r2SCAN meta-GGA gives ZrMnMgS4 (space group Imma, #74) a calculated band gap of 0.28 eV.
r2SCAN with HSE06 band edges predicts that a La_Ba center in Ba2MgB2O6 (space group R-3m, #166) has an unpaired electron count at charge +1 of 0.00, an unpaired electron count at charge 0 of 1 and an unpaired electron count at charge -1 of 0.00.
r2SCAN+D3(BJ) predicts that a neutral O_i center in gold (space group R-3m, #166) (27 atoms/cell) (remark: doubtful) has a DOS within ~0.4 eV of E_F of 0.234 states/eV per atom.
r2SCAN+D3(BJ) predicts that NaHSe (space group C2/m) has a formation energy of -0.65 eV atom⁻¹. In experiments on NaHSe (phase not stated), the formation enthalpy is -27.8 kcal/mol (298 K).
r2SCAN meta-GGA gives Ni5Fe4 (space group I4/mmm, #139) an atomic volume of 11.1 Å3/atom.
DFT (PBEsol) gives Pd4Ca4Si3 (space group C2/c, #15) an RMS Fermi speed of 0.35 ×10⁶ m/s, an Allen–Dynes logarithmically averaged phonon energy of 16 meV, a coupling-weighted RMS phonon energy of 20 meV, an electron-phonon coupling constant λ times mean square phonon energy of 150 meV², a phonon energy at which the cumulative electron-phonon coupling λ(ω) reaches half its total of 14 meV and a phonon cutoff energy of 44 meV.
HSEsol predicts that CrB-type YGe (space group Cmcm) (+1.6% biaxial strain in the (001) plane) has a wavenumber of the lowest-lying optical phonon at the Brillouin zone centre (negative if imaginary) of 108.8 cm^-1.
DFT (PBEsol) predicts that alpha-cristobalite germanium(IV) oxide (ε_[110] = -2.4%, uniaxial) has a mean transverse strain ε_trans of 0.503 %.